First-principles data

r2SCAN meta-GGA gives orthorhombic Co5 Nb3 in Cmmm a CIE 1976 lightness of 79, a color coordinate a* of 1, a yellowness (b*) of -1 and a C* (CIELAB color) of 2.